DFT results

formula  space group  system  functional  remark  result
CsRb₂Ge₂Cl₇  C2/m, No. 12  -  r2SCAN+rVV10  -  electron effective mass for density of states calculations 1.1 m₀; effective density of states in the conduction band at 300 K 2.8e+19 per cm³; energy distance from the lowest conduction band to the next 0.00 eV; effective mass of a hole (m*h) 0.32 m₀; valence band DOS mass 0.60 m₀; hole effective density of states (Nv) at 300 K 1.2e+19 per cm³
HfPt₅Zn₂  I4/mmm, No. 139  -  r2SCAN  -  bare conduction-electron plasma energy Ep 4.18 eV; minimum unscreened ħω_p over polarizations 3.99 eV; energy of the lowest plasmon mode 13.21 eV; total solar absorptance of an opaque surface 46 %; T_lum (film thickness 10 nm) 17 %; hyperbolic bandwidth 0.00 eV
Na₂H₂P₂O₇·6H₂O  C2/c, No. 15  -  r2SCAN+rVV10  -  bulk modulus K 31 GPa
TaCo  P21/m  -  PET-OMat-S (machine-learned potential)  -  cell volume per atom 14.4 Å3/atom
RbLuFeS₃  P2₁/m, No. 11  -  r2SCAN+rVV10  -  cell volume per atom 25.2 Å3/atom
La₂CuAsS₅  Ima2, No. 46  -  PBEsol  doubtful  CBM effective mass 0.54 m₀
ordered ZnSe₀.₂₅S₀.₇₅  P4̄3m, No. 215  interstitial Se  HSE06  -  PL FWHM (300 K, electron capture, initial charge +1) 0.37 eV
AgIr(SO4)2  C2/m  interstitial Ir, in the growth that favours it most  r2SCAN with HSE06 band edges  further charges may be stable  defect formation energy at the valence band maximum (q = +3) 3.72 eV; defect formation energy at the valence band maximum (q = +1) 4.02 eV; defect formation energy at the valence band maximum (q = 0) 4.24 eV; defect formation energy at the valence band maximum (q = -1) 7.25 eV
La₂Al₃Ge  Pmm2, No. 25  -  r2SCAN  -  density of states at the Fermi level 0.38 per eV per atom
RbHgFe₂Br₈  P1̄, No. 2  -  r2SCAN+U+rVV10  -  avg. Bader vol. (Rb) 29.1 Å^3; avg. Bader vol. (Hg) 22.3 Å^3; avg. Bader vol. (Fe) 13.6 Å^3; avg. Bader vol. (Br) 38.4 Å^3
EuHgSn  P6₃mc, No. 186  -  r2SCAN+U  -  avg. spin mag. moment per Eu (own + induced) 7.01 Bohr magnetons
Na₂H₂ClF₃  Pm, No. 6  (001)-plane biaxial strain: +3%  M11-L  -  calculated Eg (direct) 4.022 eV
Mg3RhCu2In3  P-62m  -  r2SCAN  metallic, and in good metals electrons carry most of the heat  B/G 2.41; longitudinal elastic wave velocity (vl) 4.21 km s⁻¹; transverse speed of sound 2.18 km s⁻¹; average acoustic velocity 2.44 km s⁻¹; characteristic Debye temperature Θ 277 K; theoretical minimum κL 0.70 W m⁻¹ K⁻¹
BiCuO₂  P2₁/m, No. 11  -  r2SCAN+rVV10  -  phonon free energy Fph(50 K) 49 meV/atom; phonon free energy Fph(100 K) 46 meV/atom; phonon free energy Fph(200 K) 30 meV/atom; phonon free energy Fph(298 K) 6 meV/atom; phonon free energy Fph(600 K) -109 meV/atom; phonon free energy Fph(1000 K) -318 meV/atom
AlGeSe₃  P3̄1m, No. 162  -  r2SCAN+rVV10  -  shear modulus μ 19.3 GPa; Young's modulus (Y) 49.0 GPa; negative ratio of transverse to axial strain 0.27; density 4.76 g/cm3; bulk modulus of elasticity 26.4 GPa; universal elastic anisotropy index 9.9
Sb₁₅Se₅₄S₃₁ glass  -  -  r2SCAN+rVV10  a learned potential made the glass; this method failed its lab check; its conductivities tend to be low  harmonic (Allen-Feldman) thermal conductivity at 100 K 0.129 W m⁻¹ K⁻¹; harmonic (Allen-Feldman) thermal conductivity at 150 K 0.135 W m⁻¹ K⁻¹; harmonic (Allen-Feldman) thermal conductivity at 200 K 0.137 W m⁻¹ K⁻¹; harmonic (Allen-Feldman) thermal conductivity at 250 K 0.138 W m⁻¹ K⁻¹; harmonic (Allen-Feldman) thermal conductivity at 400 K 0.140 W m⁻¹ K⁻¹; harmonic (Allen-Feldman) thermal conductivity at 500 K 0.140 W m⁻¹ K⁻¹
ordered Mg₀.₇₅Zn₀.₂₅O  P4̄3m, No. 215  interstitial O  r2SCAN with HSE06 band edges  further charges may be stable  PL FWHM (300 K, electron capture, initial charge +1) 0.52 eV
ScCmO₄  P4/mmm, No. 123  -  r2SCAN  -  interband ε2 at 3 eV 2.1; interband ε2 at 5 eV 2.8
AlVO4  P-1  -  HSE06  -  calculated direct band gap 4.88 eV; density 3.34 g/cm3; E_compound − E_competing phases -35 meV/atom
SrZrN2  R-3m  electrons  HSE06+SOC  -  maximum PF/τ at 300 K 9.8 ×10¹⁰ W/(m K² s); maximum PF/τ at 600 K 27 ×10¹⁰ W/(m K² s); maximum PF/τ at 900 K 48 ×10¹⁰ W/(m K² s)
K₃YPu₂Se₆  C2/m, No. 12  -  r2SCAN+rVV10  -  yttrium electric field gradient (Vzz) 1.22 ×10²¹ V/m²; asymmetry parameter η of the Y EFG tensor 0.04
Na₄Pd₂O(001) surface  P4/nmm, No. 129  -  r2SCAN  -  work function φ 2.28 eV
VIr₅Al₄  P4/mmm, No. 123  -  r2SCAN  -  net spin moment 0.00 μB/atom
IrPdSi₂  Pmc2₁, No. 26  -  HSE06  -  calculated band-gap energy 0.00 eV